| compound | symmetry | system | theory | remark | result |
|---|---|---|---|---|---|
| monoclinic O6PdSe2Sr | No. 15 | - | DFT (r2SCAN) | - | high-frequency relative permittivity 3.71; ionic contribution to the dielectric constant 3.63; refractive index n 1.93; optical anisotropy Δn 0.357; reflectance in the transparent region below the gap 0.100; electronic polarizability volume 18.0 Å³ per formula unit |
| orthorhombic LuCu2 intermetallic | No. 74 | - | DFT (r2SCAN) | - | imaginary part of the interband dielectric function at 3 eV 9.2; imaginary part of the interband dielectric function at 5 eV 5.7 |
| Sr3V2O3S4 | P63 | - | DFT (r2SCAN) | - | formation energy per atom -2.39 eV atom⁻¹ |
| tetragonal Sr2NiIn2Sn4 intermetallic | No. 139 | - | DFT (r2SCAN) | - | real permittivity ε′ at 633 nm -15; Im(ε) at 633 nm 23 |
| pyrite-type RuS2 | Pa-3 | holes | r2SCAN with spin–orbit coupling | The undoped crystal's own electrons and holes change the coefficient by 10 μV/K or more up to 10¹⁸ per cm³ at 600 K and up to 10¹⁹ at 900 K, and the second set's often at heavier doping and lower temperature too. Those values, of which some even have their sign reversed, hang on the gap, and on giving electrons and holes the same relaxation time. r2SCAN usually makes a gap too narrow. HSE06 gives these bands a gap of 1.72 eV | 600 K Seebeck coefficient when doped to 1e+18 carriers per cubic centimeter 836 μV/K; 600 K Seebeck coefficient when doped to 1e+19 carriers per cubic centimeter 672 μV/K; 600 K Seebeck coefficient when doped to 1e+20 carriers per cubic centimeter 475 μV/K; 600 K Seebeck coefficient when doped to 1e+21 carriers per cubic centimeter 281 μV/K |
| hexagonal Pt2Sn3 intermetallic | No. 194 | absolute temperature 300 K | DFT (r2SCAN) | - | upper cut-off frequency enclosing 50% of the integrated spectral thermal conductivity κ(ω) 43 cm⁻¹; upper cut-off frequency enclosing 90% of the integrated spectral thermal conductivity κ(ω) 81 cm⁻¹ |
| monoclinic strontium platinum antimonide (SrPtSb2) | No. 11 | - | r2SCAN+rVV10 | - | theoretical bandgap energy 0.00 eV |
| CsScMnI6 | P312 | +3% biaxial strain in the (0001) plane | DFT (PBEsol) | - | unit-cell parameter a 7.537 Å; unit cell dimension c 8.381 Å; crystal density 4.004 g/cm3; average distance from each atom to its closest neighbor 2.979 Å; d_min(Mn–first shell) 2.873 Å; distance from manganese to the furthest atom in its first coordination sphere 2.873 Å |
| tetragonal rubidium manganese chloride (Rb3Mn2Cl7) | No. 139 | - | r2SCAN+U+rVV10 | - | mean vibrational wavenumber of the Rb sublattice 66 cm⁻¹; mean vibrational wavenumber of the Mn sublattice 156 cm⁻¹; mean vibrational wavenumber of the Cl sublattice 141 cm⁻¹ |
| Nb3Ba in contact with a-Al2O3 | - | - | r2SCAN with HSE06 band edges | a learned potential made the glass; doubtful | p-type Schottky barrier 5.152 eV |
| tetragonal BaCdPt2Al intermetallic | No. 119 | - | SevenNet-l3i5 (machine-learned potential) | - | lowest optical-branch frequency at the BZ center (negative for an imaginary mode) 43.49 cm⁻¹ |
| Y6Co2Ru | Immm | - | DFT (r2SCAN) | - | net magnetization 0.06 Bohr magnetons per atom |
| trigonal Ba2BrH3 | No. 164 | - | DFT (r2SCAN) | - | modulus of the bromine nuclear quadrupole coupling e²Qq/h 5.92 MHz; highest Br NQR frequency 2.96 MHz |
| orthorhombic TaRhCu intermetallic | No. 63 | (001)-oriented surface | DFT (r2SCAN) | - | surface energy γ 2.28 J/m2 |
| D03 AlV3 | - | - | DFT (r2SCAN) | - | avg. Bader charge (V) 0.09 e; avg. Bader charge (Al) -0.28 e |
| (110)-oriented orthorhombic Cd2MgSSe2 surface | No. 36 | CdSe-terminated, with CdSe beneath, from the bulk band edges | hybrid DFT (HSE06) | - | surface electron affinity χ 4.20 eV |